Simulation summary

Q: What does r²SCAN give for La2Y3In4 (P21/c)?
A: The C44 is 34.4 GPa, the C55 is 37.6 GPa, the C66 is 38.2 GPa, the C15 is -4.3 GPa, the C25 is -2.3 GPa and the C35 is -1.3 GPa.

Task: estimate the r²SCAN result for the dysprosium manganese silicide DyMn₂Si₂ (I4/mmm, #139).
Answer: C11 216 GPa, C12 109 GPa, C13 74.8 GPa, C33 227 GPa, C44 108 GPa and C66 122 GPa

Task: estimate the r2SCAN+rVV10 result for the iridium tungsten selenide IrWSe₄ (Cm, #8).
Answer: C46 -10.6 GPa

Task: estimate the r²SCAN result for the copper indium sulfide CuInS₂ (Pnma, #62).
Answer: C11 108 GPa, C12 59.6 GPa, C13 52.0 GPa, C22 115 GPa, C23 51.9 GPa and C33 150 GPa

Q: What does r²SCAN give for the iron copper germanide Fe₂CuGe₂ (Pmma, #51)?
A: The C11 is 281 GPa, the C12 is 47.3 GPa, the C13 is 43.5 GPa, the C22 is 227 GPa, the C23 is 73.0 GPa and the C33 is 234 GPa.

Q: What does r2SCAN+U give for the copper manganese oxide Cu₅Mn₂O₁₀ (P1̄, #2)?
A: The C24 is 0.8 GPa, the C25 is 11.2 GPa, the C26 is 15.8 GPa, the C34 is -8.8 GPa, the C35 is 28.9 GPa and the C36 is 8.3 GPa.

Q: What does r²SCAN give for Sr2Pt5Ga4 (Fmmm)?
A: The C44 is 43.3 GPa, the C55 is 66.9 GPa and the C66 is 45.7 GPa.

Q: What does r2SCAN+rVV10 give for the yttrium scandium telluride Y₄ScTe₅ (I4/mmm, #139)?
A: The C11 is 102 GPa, the C12 is 59.0 GPa, the C13 is 49.4 GPa, the C33 is 86.7 GPa, the C44 is 19.7 GPa and the C66 is 81.0 GPa.